When GdScO3 (P63/mmc) is calculated with r²SCAN, the mean Bader charge (Gd) is 2.16 e, the mean Bader charge (Sc) is 2.07 e and the mean Bader charge (O) is -1.41 e.
We ran r²SCAN on monoclinic KSb(SO4)2 (P21/c, #14) and found that its mean Bader charge (K) is 0.91 e, its mean Bader charge (Sb) is 2.14 e, its mean Bader charge (S) is 4.04 e and its mean Bader charge (O) is -1.39 e.